Simulation summary

## NaVS2F2 [P21/m]
r2SCAN results
net moment: 0.00 μB/formula unit

## tetragonal Ba$_3$TiO$_5$ [I4/mcm, no. 140]
r2SCAN results
total magnetic moment: 0.00 μB per formula unit

## monoclinic Rb$_2$BaCa$_2$HfO$_6$ [C2/m, no. 12]
HSEsol results
total spin moment: 0.00 μB/formula unit

## tetragonal AgIn$_2$Te$_4$ [I$\bar{4}$, no. 82]
r²SCAN+rVV10 results
net magnetic moment: 0.00 μB/formula unit

## cubic ZrIrBe$_4$ [F$\bar{4}$3m, no. 216]
r2SCAN results
magnetic moment per formula unit: 0.00 μB

## Ti2VCoZnSi [Cmcm]
r2SCAN results
magnetic moment: 0.00 μB/formula unit

## trigonal Mn$_2$ZnAs$_2$ [P$\bar{3}$m1, no. 164]
vdW-DF3-opt2 results
remark: in its own antiferromagnetic order
magnetic moment: 0.00 μB/formula unit

## tetragonal ScCoPdSn [P4/nmm, no. 129]
PBEsol results
net magnetic moment: 0.00 μB per formula unit

## monoclinic Mn$_2$PaSe$_6$ [C2/m, no. 12]
r²SCAN+rVV10 results
total spin moment: 7.00 μB per formula unit

## monoclinic PuTiF$_7$ [P2$_1$, no. 4]
r²SCAN+U results
total spin moment: 5.00 μB per formula unit

## orthorhombic Sr$_4$Co$_2$In$_2$O$_9$ [Fmmm, no. 69]
r2SCAN results
magnetic moment per formula unit: 0.00 μB

## orthorhombic ThTeCl$_2$ [Cmc2$_1$, no. 36]
r²SCAN+rVV10 results
total magnetic moment per formula unit: 0.00 μB